First-principles data

When CuPN$_2$ (space group I$\bar{4}$2d, #122) is calculated with an optimally tuned hybrid (PBE-based), the tuned short-range Fock exchange fraction α is 28.0 % and the mean-square spread of the Wannier orbital chosen for optimal tuning is 1.95 Å².